DFT results

LaCo2 (P6/mmm) by r²SCAN → magnetic moment 0.00 μB per atom
trigonal AgF₆GeNa (P-31c, No. 163) by r²SCAN → principal EFG component V_zz at the Ge site 0.82 ×10²¹ V/m², η of the EFG at Ge 0.00, Ge NQCC (absolute value) 3.89 MHz, position of the highest-frequency peak in the germanium NQR spectrum 0.649 MHz, principal EFG component V_zz at the F site 13.7 ×10²¹ V/m², η of the EFG at F 0.19